First-principles data

[r²SCAN with spin–orbit coupling] Ti3GaC2 [P63/mmc] (remark: The undoped crystal's own electrons and holes change the coefficient by 10 μV/K or more up to 10²¹ per cm³ at 300 K, up to 10²¹ at 600 K and up to 10²¹ at 900 K, and the second set's often at heavier doping and lower temperature too. Those values hang on the overlap, and on giving electrons and holes the same relaxation time. r2SCAN can close a real gap. HSE06 gives these bands no gap): thermoelectric power of the undoped crystal parallel to the a axis at 300 K = 13 uV/K, thermoelectric power of the undoped crystal parallel to the a axis at 600 K = 22 uV/K, thermoelectric power of the undoped crystal parallel to the a axis at 900 K = 29 uV/K
[HSE06 with spin–orbit coupling] orthorhombic Ca4BiNTe [Cmcm, No. 63]: intrinsic thermopower at 600 K = -5 uV/K, intrinsic thermopower at 900 K = -12 uV/K
[r²SCAN with spin–orbit coupling] tetragonal Cd2SnGeP4 [I-4, No. 82] (remark: The undoped crystal's own electrons and holes change the coefficient by 10 μV/K or more up to 10¹⁸ per cm³ at 900 K, and the second set's often at heavier doping and lower temperature too. Those values hang on the gap, and on giving electrons and holes the same relaxation time. r2SCAN usually makes a gap too narrow. HSE06 gives these bands a gap of 1.44 eV): intrinsic thermopower at 600 K = -546 uV/K, intrinsic thermopower at 900 K = -344 uV/K
[HSE06 with spin–orbit coupling] rhombohedral scandium(III) telluride (Sc2Te3) [R-3, No. 148]: intrinsic thermopower at 300 K = 480 uV/K, intrinsic thermopower at 600 K = 264 uV/K, intrinsic thermopower at 900 K = 195 uV/K
[r²SCAN with spin–orbit coupling] orthorhombic tin monosulfide (SnS) [Cmcm, No. 63] (remark: The undoped crystal's own electrons and holes change the coefficient by 10 μV/K or more up to 10¹⁹ per cm³ at 900 K, and the second set's often at heavier doping and lower temperature too. Those values hang on the gap, and on giving electrons and holes the same relaxation time. r2SCAN usually makes a gap too narrow. HSE06 gives these bands a gap of 1.31 eV): intrinsic thermopower at 600 K = -406 uV/K, intrinsic thermopower at 900 K = -277 uV/K
[r²SCAN with spin–orbit coupling] rhombohedral ordered GeTe0.5Se0.5 [R-3m, No. 166] (remark: The undoped crystal's own electrons and holes change the coefficient by 10 μV/K or more up to 10¹⁸ per cm³ at 600 K and up to 10¹⁹ at 900 K, and the second set's often at heavier doping and lower temperature too. Those values hang on the gap, and on giving electrons and holes the same relaxation time. r2SCAN usually makes a gap too narrow. HSE06 gives these bands a gap of 0.44 eV): thermoelectric power of the undoped crystal parallel to the a axis at 300 K = 144 uV/K, thermoelectric power of the undoped crystal parallel to the a axis at 600 K = 74 uV/K, thermoelectric power of the undoped crystal parallel to the a axis at 900 K = 32 uV/K, Seebeck coefficient Sc of the undoped material at 300 K = 274 uV/K, Seebeck coefficient Sc of the undoped material at 600 K = 126 uV/K, Seebeck coefficient Sc of the undoped material at 900 K = 73 uV/K
[r²SCAN with spin–orbit coupling] AlB2-type magnesium diboride [P6/mmm, No. 191] (remark: The undoped crystal's own electrons and holes change the coefficient by 10 μV/K or more up to 10²¹ per cm³ at 300 K, up to 10²¹ at 600 K and up to 10²¹ at 900 K, and the second set's often at heavier doping and lower temperature too. Those values hang on the overlap, and on giving electrons and holes the same relaxation time. r2SCAN can close a real gap. HSE06 gives these bands no gap): thermoelectric power of the undoped crystal parallel to the a axis at 300 K = 3 uV/K, thermoelectric power of the undoped crystal parallel to the a axis at 600 K = 6 uV/K, thermoelectric power of the undoped crystal parallel to the a axis at 900 K = 9 uV/K, Seebeck coefficient Sc of the undoped material at 300 K = 2 uV/K, Seebeck coefficient Sc of the undoped material at 600 K = 3 uV/K, Seebeck coefficient Sc of the undoped material at 900 K = 5 uV/K
[r²SCAN with spin–orbit coupling] triclinic Cu2C3S3 [P-1, No. 2] (remark: The undoped crystal's own electrons and holes change the coefficient by 10 μV/K or more up to 10²¹ per cm³ at 300 K, up to 10²¹ at 600 K and up to 10²¹ at 900 K, and the second set's often at heavier doping and lower temperature too. Those values, of which some even have their sign reversed, hang on the overlap, and on giving electrons and holes the same relaxation time. r2SCAN can close a real gap. HSE06 gives these bands no gap): intrinsic thermopower along the most conductive direction at 300 K = -31 uV/K, intrinsic thermopower along the most conductive direction at 600 K = -49 uV/K, intrinsic thermopower along the most conductive direction at 900 K = -52 uV/K, S (undoped, second-best conducting axis, 300 K) = -23 uV/K, S (undoped, second-best conducting axis, 600 K) = -39 uV/K, S (undoped, second-best conducting axis, 900 K) = -45 uV/K